At the r2SCAN+rVV10 level, Ag3TaTe2Se2 (Cmm2) shows a constant-volume specific heat capacity at 298 K of 0.210 kJ/(kg K).